First-principles data

- HfZn [Pm-3m], (211) surface: r2SCAN surface energy 2.05 J/m²
- BaPdIn2Ge [I4mm]: r2SCAN bulk modulus 62 GPa
- orthorhombic Mg3Ti2O7 [Cmc21]: r2SCAN static dielectric constant 44.9
- tetragonal Nb3P [P42/n]: r2SCAN mean Bader charge (Nb) 0.57 e, mean Bader charge (P) -1.71 e